According to PBE, LiCoO2 (lithium cobaltate) (P4/mmm, #123) has a unit cell volume of 32.92 Å³ and a number of formula units Z of 1.
According to MACE-MPA-0 (machine-learned potential), GdCo2IrPt2 (Imma) has a unit cell volume (Z = 4) of 399.0 Å³ and a volume per atom of 16.63 Å³.
According to PBEsol, ThO2 (Pnma) has a unit cell volume (Z = 4) of 160.8 Å³.
At the r2SCAN level, K2NbF7 (dipotassium heptafluoroniobate) (P21/c, #14) shows a cell volume V of 622.0 Å³ and a number of atoms in the cell of 40.
At the r2SCAN level, PbTa7O19 (C2, #5) shows a volume of the conventional unit cell (Z = 4) of 1361 Å³ and a volume per atom of 12.60 Å³.
At the LDA+SOC level, K2AgIrH6 (P-3m1, #164) shows a unit cell volume of 139.8 Å³ and a number of formula units Z of 1.
At the PBEsol level, La2PdGa (Amm2, #38) shows a cell volume of 204.0 Å³, a number of formula units Z of 2 and a volume per atom of 25.50 Å³.
According to r2SCAN, WCrSi4C6 (P3m1, #156) has a volume of the unit cell (12 atoms) of 131.6 Å³.